Task: estimate the r²SCAN+SOC result for Li8 O6 Th1 (R-3).
Answer: spin-orbit-induced spin splitting in the valence band 0.00 meV, coefficient α of the SOC-induced valence-band spin splitting 0.00 eV Å, spin splitting of the conduction band 0.00 meV and spin-splitting parameter α of the conduction band 0.00 eV Å

Q: What does DFT (r2SCAN) give for K2Cd(SeO4)2·2H2O (P-1)?
A: The elastic tensor component C45 is -4.1 GPa, the elastic tensor component C46 is -0.1 GPa and the elastic tensor component C56 is 2.0 GPa.